Computed values

When Mn1 Zn3 Zr4 in P4/mmm is calculated with r2SCAN meta-GGA, the distance between the nearest zirconium and zinc atoms is 2.87 Å and the distance between the nearest zirconium and manganese atoms is 2.89 Å.